Calculated properties

1. Ti₃Cr₂Ga₆ [#59]: r²SCAN volume of the unit cell (22 atoms) 339.0 Å³
2. K₂Li₂SeTe [#99]: r²SCAN volume of the unit cell 163.0 Å³, number of formula units Z 1
3. Ba₂Au₂Sb [#12]: r2SCAN+rVV10 volume of the unit cell (20 atoms) 645.6 Å³
4. Sc₄SbS₃ [#139]: r²SCAN volume of the unit cell 318.6 Å³, number of formula units Z 2
5. Pb₃Ge₇ [#160]: r²SCAN volume of the unit cell (hexagonal axes) 828.3 Å³, number of atoms in the cell 30, volume per atom 27.61 Å³
6. Nb₂IrCu [#25]: r2SCAN+D3(BJ)-ATM volume of the unit cell (4 atoms) 61.26 Å³
7. Sc₆CuTeSe [#174]: rMS-RPBEl volume of the unit cell 192.5 Å³, number of formula units Z 1
8. ZrGe [Pnma]: GGA-PBE volume of the unit cell 151.9 Å³, number of atoms in the cell 8
9. rutile-type CrO₂: r²SCAN volume of the unit cell 56.52 Å³, number of formula units Z 2
10. Ta2SiC [P63/mmc]: r²SCAN volume of the unit cell (8 atoms) 109.7 Å³
11. defect chalcopyrite HgIn₂Te₄ [#82]: GGA-PBEsol volume of the unit cell 482.4 Å³, number of formula units Z 2, volume per atom 34.46 Å³
12. Cs2PbO2 [P-1]: r2SCAN+rVV10 volume of the unit cell (20 atoms) 555.0 Å³
13. Sr₂HfSnSe₆ [#99]: r²SCAN volume of the unit cell 293.1 Å³, number of atoms in the cell 10, volume per atom 29.31 Å³
14. Rb₃NaNp₃S₈ [#166]: r2SCAN+rVV10 volume of the unit cell (hexagonal axes) 1296 Å³, number of formula units Z 3
15. In3Al3P5As [Cm]: r2SCAN+D4 volume of the unit cell (Z = 2) 556.1 Å³
16. Ba₃Tb₂P₄S₁₆ [#60]: RPBE volume of the unit cell (Z = 4) 2790 Å³
17. chalcopyrite ZnSnP2 [I-42d]: RPBE volume of the unit cell (16 atoms) 382.9 Å³, volume per atom 23.93 Å³
18. RbNaAg₂Te₂ [#164]: vdW-DF3-opt2 volume of the unit cell (6 atoms) 174.6 Å³, volume per atom 29.09 Å³
19. face-centered cubic Pb: r2SCAN+rVV10 volume of the unit cell (4 atoms) 122.7 Å³, volume per atom 30.68 Å³
20. CdGa₂Se₄ [#111]: MACE-MPA-0 (machine-learned potential) volume of the unit cell 191.8 Å³, number of atoms in the cell 7
21. La₂Rh₂Au [#127]: GGA-PBEsol volume of the unit cell 214.5 Å³, number of atoms in the cell 10, volume per atom 21.45 Å³
22. MoGe [P213]: GGA-PBEsol volume of the unit cell (8 atoms) 121.0 Å³, volume per atom 15.12 Å³
23. Sr₂HfTiO₆ [#123]: HSE volume of the unit cell (10 atoms) 128.7 Å³
24. Li₃NiIr₅Zn [#8]: GGA-PBEsol volume of the unit cell (20 atoms) 260.2 Å³